{"compound": "CaOsBr6", "space_group": "No. 12", "method": "r²SCAN+rVV10", "magnitude of the Os spin magnetic moment with spin-orbit coupling [μ_B]": 1.21}
{"compound": "ordered Mg0.5Zn0.5Se", "space_group": "No. 115", "system": "substitutional erbium impurity at the zinc site (ErZn)", "method": "r²SCAN+rVV10 with HSE06 band edges", "remark": "further charges may be stable; 4f levels left out", "donor level (+1/0) above Ev [eV]": 2.90, "donor level (+1/0) below Ec [eV]": 0.04}
{"compound": "Fe2Ni8Rh", "space_group": "C2/m", "method": "DFT-r2SCAN", "second-order elastic constant C44 [GPa]": 143, "second-order elastic constant C55 [GPa]": 68.5, "second-order elastic constant C66 [GPa]": 144, "second-order elastic constant C15 [GPa]": -23.8, "second-order elastic constant C25 [GPa]": 5.3, "second-order elastic constant C35 [GPa]": 25.1}
{"compound": "CaBi6V4O20", "space_group": "No. 2", "system": "substitutional nitrogen impurity at the oxygen site (N_O), 2i site at (0.06, 0.81, 0.42)", "method": "DFT-HSE06", "triple donor level (+3/+2) above Ev [eV]": 0.72, "triple donor level (+3/+2) below Ec [eV]": 3.26}